## C24H38Si2 [P-1]
r2SCAN+rVV10 shifted to the HSE06 gap results
refractive index at 589 nm for light polarized at 32° to a: 1.62
589 nm refractive index along an indicatrix axis inclined at 47° to b: 1.80
refractive index at 28° from [001] at a wavelength of 589 nm: 2.03